compound	symmetry	case	theory	DMFT-calculated reflectivity R at λ = 633 nm [%]	α_DMFT(λ = 633 nm) [per μm]	optical absorption edge of the insulator at α = 5 μm⁻¹ from dynamical mean-field theory [eV]	solar absorptance αs of the 200 nm insulating film (DMFT) [%]
orthorhombic LiAlCr2V2O8	Imm2	double counting: following, kelvin: 600, wavelength: 633	r²SCAN+DMFT at 600 K with a U on the anions	10	2.8	2.4	35